Simulation summary

Mn4La2Sr2O11 in I4/mmm by hybrid DFT (HSE06) => calculated least direct gap 1.67 eV
Mg(VO)2(PO4)2 in P21/c, (011) surface, ending in O over half a plane of Mg and VO, from the bulk band edges by hybrid DFT (HSE06) => surface electron affinity 4.47 eV
Hf2Co2In in Immm by DFT (r2SCAN) => site moments (Hf) -0.14 μB, site moments (Co) 1.12 μB
Fd-3m SrPd2(111) on R-3m GaGeTe(0001) by r2SCAN+rVV10 (remark: this method failed a lab check: work of separation) => work of separation 0.99 J/m²
Al4YCa in F-43m by DFT (r2SCAN) => permittivity at 633 nm (ε1) 4.9, permittivity at 633 nm (ε2) 27
W5Mo7 in C2/m, Mn substituting for W (next to 6 Mo and 2 W), 1 in 15 by DFT (r2SCAN) (remark: doubtful) => net spin moment of the cell 2.905 μB
NpNaK2O5 in Immm by DFT (r2SCAN) => field gradient Vzz (K) -3.44 ×10²¹ V/m², field gradient's asymmetry (K) 0.14, quadrupole coupling size (K) 5.02 MHz, highest NQR line (K) 2.52 MHz, field gradient Vzz (Na) 0.81 ×10²¹ V/m², field gradient's asymmetry (Na) 0.18
Zr12O13 in Amm2 by DFT (r2SCAN) => volume 12.6 Å³ per atom
InZr8 in I4/mmm by DFT (r2SCAN) => interband ε2 (0.5 eV) 107, interband ε2 (0.75 eV) 73, interband ε2 (1 eV) 60, interband ε2 (1.25 eV) 36, interband ε2 (1.5 eV) 28, interband ε2 (2 eV) 20
GaMg23Y6 in Fm-3m by DFT (r2SCAN) => interband ε2 (3 eV) 8.1, interband ε2 (5 eV) 3.0
V2Pd in P4/nmm, at 4 GPa by r2SCAN-L => volume 13.7 Å³ per atom
NiCO3 in Pnma by r2SCAN+U => electron density of states mass 24 m_e, effective density of conduction states at 300 K 3e+21 per cm³, distance to the next conduction band of its spin 0.00 eV, hole mass 3.7 m_e, hole density of states mass 6.8 m_e, effective density of valence states at 300 K 4.4e+20 per cm³
Pb2TiNbO6 in P4/mmm, +2% biaxial strain in the (001) plane by DFT (PBEsol) => lowest optical phonon at the zone centre (negative if imaginary) -48.74 cm⁻¹
Hg2P3Cl in C2/c, F_Cl by r2SCAN with HSE06 band edges => zero phonon line (hole capture at charge -2) 1.43 eV, relaxation energy (hole capture at charge -2) 0.56 eV, mean phonon energy (hole capture at charge -2) 15 meV, lower bound on the Huang Rhys factor (hole capture at charge -2) 37.5, classical barrier to nonradiative capture (hole capture at charge -2) 0.34 eV, emission peak if radiative (hole capture at charge -2) 0.87 eV
Lu2CaO4 in Pnma by DFT (r2SCAN) => distance to the next valence band 0.00 eV
LaMnTeO6 in C2/c by r2SCAN+U and HSE06 => highest polar longitudinal frequency 756 cm-1
Be4KAs3 in P4/mmm, Vac_As^× (8-fold site), calculated in a cell of 32 atoms by DFT (r2SCAN) => largest spin moment on one atom 0.041 μB
Pd9MnZr2 in P4/mmm by DFT (r2SCAN) => elastic constant (C11) 248 GPa, elastic constant (C12) 138 GPa, elastic constant (C13) 139 GPa, elastic constant (C33) 241 GPa, elastic constant (C44) 98.9 GPa, elastic constant (C66) 97.6 GPa
Y3CuO6 in P-1 by N12 => volume 12.6 Å³ per atom
Al5CoZr in P4/mmm by DFT (r2SCAN) => wavelength (dip in reflectance) 520 nm, reflectance (dip in reflectance) 44 %
Zn2InRuO6 in C2/c by DFT (r2SCAN) => elastic constant (C46) 4.1 GPa
TiTaRu2 in Cmcm by DFT (PBEsol) => phonon-limited resistivity at 300 K 39.0 μΩ cm
Cs3Ag2CdF9 in P-3m1 by hybrid DFT (HSE06) => sizes of the largest moments within atomic spheres (Ag) 0.61 μB, sizes of the largest moments within atomic spheres (F) 0.11 μB
IrCr2V8 in C2/m by DFT (r2SCAN) => mean Bader basin volume (V) 11.5 Å³, mean Bader basin volume (Cr) 13.7 Å³, mean Bader basin volume (Ir) 22.0 Å³